Simulation summary

Ba$_3$V$_2$Se$_8$ (space group I$\bar{4}$3d) | DFT (r2SCAN) | magnetic moment per formula unit: 0.00 μB
HfCo$_2$Au (space group P4/mmm) | r²SCAN+rVV10 | magnetic moment per formula unit: 0.90 μB